With r²SCAN, we obtain for Mg2ZrZn6 (P6/mmm) an average QTAIM charge of Mg of 1.56 e, an average QTAIM charge of Zr of 1.22 e and an average QTAIM charge of Zn of -0.72 e.
Calculations on In₂Ba₃O₅Te (P4/mmm, No. 123) with r²SCAN yield an average QTAIM charge of Ba of 1.50 e, an average QTAIM charge of In of 1.86 e, an average QTAIM charge of O of -1.38 e and an average QTAIM charge of Te of -1.35 e.
Calculations on Fe5Sn (C2/m) with r²SCAN yield an average QTAIM charge of Fe of 0.01 e and an average QTAIM charge of Sn of -0.06 e.
With r²SCAN+rVV10, we obtain for C₆H₄CuNO₂ (Fdd2, No. 43) an average QTAIM charge of N of -1.32 e, an average QTAIM charge of H of 0.11 e, an average QTAIM charge of Cu of 0.70 e, an average QTAIM charge of C of 0.44 e and an average QTAIM charge of O of -1.24 e.
Calculations on Cu2Cr2O7 (C2/c) with r²SCAN+U yield an average QTAIM charge of Cu of 1.25 e, an average QTAIM charge of Cr of 2.14 e and an average QTAIM charge of O of -0.97 e.
With r²SCAN, we obtain for WHfCaO₆ (P-31c, No. 163) an average QTAIM charge of Ca of 1.68 e, an average QTAIM charge of Hf of 2.70 e, an average QTAIM charge of W of 3.15 e and an average QTAIM charge of O of -1.25 e.
Calculations on Ce₄O₄Se₃ (Amm2, No. 38) with r²SCAN yield an average QTAIM charge of Ce of 2.03 e, an average QTAIM charge of O of -1.34 e and an average QTAIM charge of Se of -0.91 e.
With r²SCAN, we obtain for LaFe3Al2 (P6/mmm) an average QTAIM charge of La of 1.21 e, an average QTAIM charge of Fe of -0.75 e and an average QTAIM charge of Al of 0.53 e.
With r²SCAN, we obtain for RuIrS4 (P21/c) an average QTAIM charge of Ru of 0.72 e, an average QTAIM charge of Ir of 0.61 e and an average QTAIM charge of S of -0.33 e.
Calculations on Mo₃ZrRb₂O₁₂ (C2/c, No. 15) with r²SCAN yield an average QTAIM charge of Rb of 0.91 e, an average QTAIM charge of Zr of 2.76 e, an average QTAIM charge of Mo of 2.72 e and an average QTAIM charge of O of -1.06 e.
With r²SCAN, we obtain for RhLa₄Sb (C2/c, No. 15) an average QTAIM charge of La of 0.83 e, an average QTAIM charge of Rh of -1.57 e and an average QTAIM charge of Sb of -1.75 e.
With r²SCAN, we obtain for Y3CuIn5 (P-62m) an average QTAIM charge of Y of 1.56 e, an average QTAIM charge of Cu of -0.79 e and an average QTAIM charge of In of -0.78 e.
Calculations on pseudobrookite Ti₂CoO₅ with r²SCAN+U yield an average QTAIM charge of Co of 1.43 e, an average QTAIM charge of Ti of 2.38 e and an average QTAIM charge of O of -1.24 e.
Calculations on Ba₃Sb₂O (Pbam, No. 55) with r²SCAN+rVV10 yield an average QTAIM charge of Ba of 1.34 e, an average QTAIM charge of Sb of -1.29 e and an average QTAIM charge of O of -1.45 e.
With r²SCAN, we obtain for Ru₂Am₅O₁₂ (C2/m, No. 12) an average QTAIM charge of Am of 2.17 e, an average QTAIM charge of Ru of 1.76 e and an average QTAIM charge of O of -1.20 e.
Calculations on Al₁₂AuY₄ (Im-3m, No. 229) with r²SCAN yield an average QTAIM charge of Y of 1.39 e, an average QTAIM charge of Au of -2.98 e and an average QTAIM charge of Al of -0.22 e.
With r²SCAN, we obtain for Ni₈Si₂Sb (C2/m, No. 12) an average QTAIM charge of Ni of -0.17 e, an average QTAIM charge of Si of 0.53 e and an average QTAIM charge of Sb of 0.31 e.
With r²SCAN, we obtain for AgPd₆Ta (P4/mmm, No. 123) an average QTAIM charge of Ta of 1.68 e, an average QTAIM charge of Pd of -0.30 e and an average QTAIM charge of Ag of 0.09 e.
With r²SCAN+rVV10, we obtain for AgYbSe₂ (P2₁2₁2₁, No. 19) an average QTAIM charge of Ag of 0.34 e, an average QTAIM charge of Yb of 1.73 e and an average QTAIM charge of Se of -1.03 e.
With r²SCAN, we obtain for VCr₃Mg₂S₈ (R-3m, No. 166) an average QTAIM charge of Mg of 1.67 e, an average QTAIM charge of Cr of 1.43 e, an average QTAIM charge of V of 1.57 e and an average QTAIM charge of S of -1.15 e.
Calculations on AuRb₄OI (Cmcm, No. 63) with r²SCAN+rVV10 yield an average QTAIM charge of Rb of 0.78 e, an average QTAIM charge of Au of -0.82 e, an average QTAIM charge of O of -1.49 e and an average QTAIM charge of I of -0.82 e.
Calculations on Ta₃B₂As (P6₃/mmc, No. 194) with r²SCAN yield an average QTAIM charge of Ta of 1.51 e, an average QTAIM charge of B of -1.69 e and an average QTAIM charge of As of -1.16 e.
With r²SCAN, we obtain for Ga₂RhY₂ (C2/m, No. 12) an average QTAIM charge of Y of 1.63 e, an average QTAIM charge of Rh of -1.44 e and an average QTAIM charge of Ga of -0.91 e.
Calculations on Y₂OTe₂ (Ibam, No. 72) with r²SCAN+rVV10 yield an average QTAIM charge of Y of 2.00 e, an average QTAIM charge of O of -1.46 e and an average QTAIM charge of Te of -1.27 e.